Computed values

compound  symmetry  theory  remark  result  experiment
CoScCl6  C2  r²SCAN+U+rVV10  -  me* 5.30 m0  -
K4LiCuAsBi  Cm  HSE06  -  mean distance between the bismuth site and the 2 closest atoms 2.675 Å  -
Pm-3m ZrRh3(111)/R-3c IrF3(01-12) junction  -  r²SCAN+rVV10  this method failed a lab check: work of separation  ideal work of separation 2.24 J/m2  -
P63/m Si3N4(10-10) on R-3m Bi2GeTe4(0001)  -  r²SCAN+rVV10 with HSE06 band edges  -  VBO (Si3N4 − Bi2GeTe4) -1.56 eV  -
MgBr2·6H2O  C2/m  r²SCAN+rVV10  -  number of 2p electrons per oxygen atom in filled states 5.1; occupied O 2p band centre relative to the VBM -4.34 eV; number of 1s electrons per hydrogen atom in filled states 0.4; occupied H 1s band centre relative to the VBM -7.16 eV; number of 4p electrons per bromine atom in filled states 5.6; occupied Br 4p band centre relative to the VBM -0.64 eV  -
Ag2PdF7  C2/c  r²SCAN  -  formation energy from the elements -1.35 eV per atom  -
spinel FeCr2S4  Fd-3m  PBE  -  net magnetic moment μ 0.29 Bohr magnetons per atom  saturation moment per atom = 0.214 μB (spinel)
Mg2Zn5Ga3  Ibam  r²SCAN  -  R(450 nm) 68 %; R(550 nm) 68 %; R(633 nm) 70 %; R(650 nm) 70 %  -
Ba3Pd4Sn4  Immm  r²SCAN  -  number of 5p electrons per barium atom in filled states 6.0; occupied Ba 5p band centre relative to EF -13.52 eV; number of 4d electrons per palladium atom in filled states 9.4; occupied Pd 4d band centre relative to EF -2.89 eV; number of 5s electrons per tin atom in filled states 1.6; occupied Sn 5s band centre relative to EF -7.14 eV  -
In2Ga  I4/mcm  r²SCAN  -  ρλ product along the least favorable axis 9.30 ×10⁻¹⁶ Ω m²  -
MgCaGe2P4  I-4  PBEsol  doubtful  direction-averaged optical dielectric constant 11.15; zero-frequency electronic refractive index (directional average) 3.339  -
Ba2CeUO6  C2/m  r²SCAN+U  -  Ba-site Vzz -8.76 ×10²¹ V/m²; quadrupole asymmetry parameter for barium 0.65; Ba quadrupolar coupling constant CQ (absolute value) 50.0 MHz; highest NQR transition frequency for Ba 26.7 MHz  -
P63/mmc WS2(0001)/Pmc21 AlInN2(110) [wurtzite (10-10)] junction, fit 2  -  r²SCAN+rVV10  -  ideal work of separation 0.637 J/m2; shortest nearest-neighbour distance across the interface 2.69 Å; interface dipole (ID) -0.379 eV  -
ordered GaSb0.5As0.5  I-42d  r²SCAN+SOC  The undoped crystal's own electrons and holes change the coefficient by 10 μV/K or more up to 10¹⁸ per cm³ at 900 K, and the second set's often at heavier doping and lower temperature too. Those values hang on the gap, and on giving electrons and holes the same relaxation time. r2SCAN usually makes a gap too narrow. HSE06 gives these bands a gap of 0.97 eV  intrinsic a-axis conductivity normalised by the relaxation time τ at room temperature 1.6e-05 ×10¹⁸ per Ω m s; intrinsic a-axis conductivity normalised by the relaxation time τ at 600 K 0.011 ×10¹⁸ per Ω m s; intrinsic a-axis conductivity normalised by the relaxation time τ at 900 K 0.13 ×10¹⁸ per Ω m s; intrinsic σ/τ along c at room temperature 1.7e-05 ×10¹⁸ per Ω m s; intrinsic σ/τ along c at 600 K 0.011 ×10¹⁸ per Ω m s; intrinsic σ/τ along c at 900 K 0.13 ×10¹⁸ per Ω m s  -
a-Ge0.4Te0.32Se0.28  -  r²SCAN with HSE06's shift  a learned potential made the glass  refractive index at 1550 nm 3.764  -
TiNbWAl  P4mm  PET-MAD-S 1.6 (machine-learned potential)  -  cell volume per atom 16.5 Å³/atom  -
MoCoSi  Pnma  r²SCAN  -  logarithmic volume derivative of the magnetic moment 3.14; K 248 GPa  -
Ge2Se3S  Cm  r²SCAN+SOC  -  electrical conductivity per relaxation time σ/τ of the undoped material in its most conductive direction at 900 K 0.0018 ×10¹⁸ per Ω m s; relaxation-time-normalized conductivity at 900 K (undoped, second-highest principal value) 0.0015 ×10¹⁸ per Ω m s; undoped σ/τ along the least conducting axis at 900 K 0.0015 ×10¹⁸ per Ω m s  -
CrPoO2  R-3m  r²SCAN+U  -  cell volume per atom 14.7 Å³/atom  -
MgSn4  P21/c  r²SCAN  -  ρλ product along the least favorable axis 36.6 ×10⁻¹⁶ Ω m²  -
V2Mo2O11  R-3m  r²SCAN+rVV10  -  mean Bader atomic volume of vanadium 6.2 Å³; mean Bader atomic volume of molybdenum 10.7 Å³; mean Bader atomic volume of oxygen 15.4 Å³  -
C12H12N8NiO  P-1  r²SCAN+rVV10  -  energy above the convex hull 270 meV/atom; cohesive energy per atom 4.89 eV per atom; mass density 1.61 g/cm^3  -
Ir3Rh3TiAl  Fmmm  LDA  -  electronic density of states near the Fermi level (within about 0.4 eV) 0.835 states/eV per atom  -
RbVOF3  Pbam  r²SCAN+U  -  phonon cutoff frequency 1061 cm⁻¹; maximum longitudinal phonon frequency at the Gamma point 1061 cm⁻¹; average phonon frequency 285 cm⁻¹; equivalent Debye temperature for the first phonon frequency moment 547 K; largest phonon band gap 391 cm⁻¹; energy of zero-point lattice vibrations 53.0 meV/atom  -